DFT results

1. Fe4ZrP2 (space group P42/mnm, No. 136), double counting: fixed, kelvin: 600: r²SCAN+DMFT at 600 K with a fixed double counting magnetic-ion PDOS normalized to the total DOS at the poorer DMFT gap edge (0 when the gap is absent or determined by a wide band) 0.00 %
2. KAlC2O6 (space group R-3, No. 148), temp. 600 K: r2SCAN median phonon group velocity (heat-carrying modes, minimum-κ direction) 2.0 km s⁻¹, median lifetime of heat-carrying phonons along the direction of lowest thermal conductivity 2.9 ps
3. Ni4ScP2 (space group P42/mnm, No. 136): r2SCAN partial DOS of Sc 3d states at EF per eV and Sc atom 0.70, partial DOS of Ni 3d states at EF per eV and Ni atom 0.76, partial DOS of P 3p states at EF per eV and P atom 0.37
4. Mn2CrTi (space group P4/mmm, No. 123): r2SCAN unscreened plasma energy of the conduction electrons 5.40 eV, smallest eigenvalue of the unscreened plasma frequency tensor 4.90 eV, lowest plasmon energy 16.05 eV, solar absorptance at zero transmittance 45 %, luminous transmittance of a 10 nm thick film 33 %, hyperbolic window width 0.00 eV